{"formula": "Na2Nb3B10", "sg": "P6/mmm", "xc": "DFT (PBE)", "unit cell volume [Å³]": 152.8, "number of atoms in the cell": 15}
{"formula": "F1 S1 Sc1", "sg": "P4/nmm", "xc": "DFT (PBEsol)", "unit cell volume (Z = 2) [Å³]": 80.19}
{"formula": "spinel CdIn2O4", "sg": "Fd-3m", "xc": "HSE06 hybrid DFT", "unit-cell volume (56 atoms) [Å³]": 775.6}
{"formula": "Co5 Mn2 Pt1", "sg": "P4mm", "xc": "DFT (PBEsol)", "unit cell volume [Å³]": 93.06, "number of atoms in the cell": 8, "volume per atom [Å³]": 11.63}
{"formula": "fergusonite LuTaO₄", "sg": "C2/c", "xc": "PET-OMAD-S+D3(BJ) (machine-learned potential)", "cell volume (24 atoms) [Å³]": 277.6}
{"formula": "Al1 Ga4 N1 P4", "sg": "P1", "xc": "DFT (PBEsol)", "cell volume (10 atoms) [Å³]": 179.4}
{"formula": "hollandite TiO₂", "xc": "r2SCAN meta-GGA", "conventional cell volume (24 atoms) [Å³]": 307.7, "volume per atom [Å³]": 12.82}
{"formula": "Hf4RhZn", "sg": "P4/mmm", "xc": "DFT (PBEsol)", "unit cell volume [Å³]": 111.7, "number of atoms in the cell": 6, "volume per atom [Å³]": 18.61}
{"formula": "B1 Co1 Ta1", "sg": "Pmmn", "xc": "DFT (PBE)", "unit cell volume [Å³]": 328.2, "number of formula units Z": 10}
{"formula": "Heusler ZrPd₂Al", "xc": "DFT (PBEsol)", "volume of the unit cell (16 atoms) [Å³]": 260.2}
{"formula": "yuanjiangite (AuSn)", "xc": "SevenNet-l3i5 (machine-learned potential)", "volume of the unit cell (Z = 2) [Å³]": 95.52, "volume per atom [Å³]": 23.88}
{"formula": "Co3 Pt1 Si4", "sg": "P4mm", "xc": "PET-OMat-S (machine-learned potential)", "volume of the unit cell (8 atoms) [Å³]": 98.03, "volume per atom [Å³]": 12.25}
{"formula": "Ca1 Cu4 Mg4 Sr1", "sg": "P-1", "xc": "PET-OMat-S (machine-learned potential)", "conventional cell volume [Å³]": 222.8, "number of formula units Z": 1}
{"formula": "CrPt2Al4", "sg": "R-3m", "xc": "r2SCAN meta-GGA", "conventional cell volume (hexagonal axes, 21 atoms) [Å³]": 321.5}
{"formula": "Cu6 Fe1 Pd5", "sg": "Immm", "xc": "DFT (PBEsol)", "volume of the conventional unit cell [Å³]": 308.0, "number of formula units Z": 2}
{"formula": "A15 W₃Si", "sg": "Pm-3n", "xc": "DFT (PBEsol)", "cell volume V [Å³]": 117.6, "number of formula units Z": 2}
{"formula": "Pb3 S1 Se1 Te1", "sg": "C2/m", "xc": "r2SCAN meta-GGA", "cell volume [Å³]": 725.3, "number of atoms in the cell": 24, "volume per atom [Å³]": 30.22}
{"formula": "Se2 Si1", "sg": "P2₁/c", "xc": "PET-OMat-S (machine-learned potential)", "unit cell volume (36 atoms) [Å³]": 1021, "volume per atom [Å³]": 28.35}
{"formula": "orthorhombic CsPbBr₃", "sg": "Pnma", "xc": "rVV10", "remark": "it relaxed far from the starting structure", "cell volume V (20 atoms) [Å³]": 796.0}
{"formula": "Zr2CS MAX phase", "sg": "P63/mmc", "xc": "r2SCAN meta-GGA", "conventional cell volume [Å³]": 124.2, "number of formula units Z": 2}
{"formula": "Pb2CGe", "sg": "P3m1", "xc": "DFT (PBEsol)", "unit cell volume (4 atoms) [Å³]": 101.3}
{"formula": "Ni1 Se1 Si1", "sg": "Pca2₁", "xc": "DFT (PBE)", "unit cell volume (Z = 4) [Å³]": 187.3, "volume per atom [Å³]": 15.61}
{"formula": "C₅H₃Br₂N", "sg": "Fmm2", "xc": "DFT-LDA", "unit-cell volume (44 atoms) [Å³]": 571.7, "volume per atom [Å³]": 12.99}
{"formula": "Ag4 Zn1", "sg": "C2/m", "xc": "r2SCAN meta-GGA", "volume of the unit cell (10 atoms) [Å³]": 166.4}
{"formula": "CuAu-I-type MnPt", "xc": "DFT (PBE)", "cell volume (Z = 1) [Å³]": 29.26}
{"formula": "LaYIn2", "sg": "Fm-3m", "xc": "r2SCAN meta-GGA", "volume of the conventional unit cell (Z = 4) [Å³]": 459.8}
{"formula": "Bi1 Li1 S2", "sg": "R-3m", "xc": "PET-OMat-S (machine-learned potential)", "cell volume (hexagonal axes, 12 atoms) [Å³]": 260.6, "volume per atom [Å³]": 21.72}
{"formula": "Sn3GeSi2N8", "sg": "Pm", "xc": "PET-OMAD-S+D3(BJ) (machine-learned potential)", "cell volume [Å³]": 183.6, "number of formula units Z": 1}
{"formula": "Ca3 P4", "sg": "Fdd2", "xc": "DFT (PBE)", "conventional cell volume (Z = 8) [Å³]": 1271}
{"formula": "B4 Si1", "sg": "R-3m", "xc": "DFT (PBEsol)", "volume of the conventional unit cell (hexagonal axes, 45 atoms) [Å³]": 407.8, "volume per atom [Å³]": 9.063}
{"formula": "Fe2 O6 Ru1 Ti1", "sg": "R3", "xc": "DFT (PBEsol)", "conventional cell volume (hexagonal axes) [Å³]": 302.6, "number of formula units Z": 3, "volume per atom [Å³]": 10.09}
{"formula": "As1 C1 Hf2", "sg": "P6₃/mmc", "xc": "r2SCAN meta-GGA", "unit-cell volume [Å³]": 126.5, "number of formula units Z": 2}